Computed values

Gd2UN4 (Pbam) by r2SCAN → net magnetization 0.0 μB per atom